Simulation summary

Q: What does DFT (r2SCAN) give for RhMoZr6 in I4/mmm, no. 139?
A: The unit cell volume (Z = 2) is 328.2 Å³.

Task: estimate the DFT (r2SCAN) result for lanthanum phosphide in P63/mmc, no. 194.
Answer: unit cell volume (Z = 16) 898.9 Å³